Simulation summary

With DFT-r2SCAN, we obtain for MgPa2O6 [Immm, orthorhombic] a volume of the unit cell of 221.8 Å³, a number of atoms in the cell of 18 and a volume per atom of 12.32 Å³.

Calculations on sodium carbonate (Na2CO3) [C2/m, monoclinic] with MACE-MPA-0 (machine-learned potential) yield a volume of the unit cell of 294.0 Å³, a number of atoms in the cell of 24 and a volume per atom of 12.25 Å³.

Calculations on Ni4MnO8 [P1, triclinic] with r²SCAN+U yield a volume of the unit cell (Z = 1) of 133.1 Å³.

Calculations on SnGe2Si3N8 [Cc, monoclinic] with DFT-HSE06 yield a volume of the unit cell (56 atoms) of 669.8 Å³.

With PET-OMat-S (machine-learned potential), we obtain for Y8CoAg2 [C2/m, monoclinic] a volume of the unit cell of 590.6 Å³, a number of formula units Z of 2 and a volume per atom of 26.85 Å³.

Calculations on LaPdO4 [P-1, triclinic] with DFT-HSE06 yield a volume of the unit cell of 85.15 Å³ and a number of formula units Z of 1.

Calculations on KCaAs [P4/nmm, tetragonal] with r²SCAN+rVV10 yield a volume of the unit cell of 196.6 Å³ and a number of formula units Z of 2.

Calculations on InGaPAs [Pmm2] with DFT-r2SCAN yield a volume of the unit cell of 96.65 Å³ and a number of formula units Z of 1.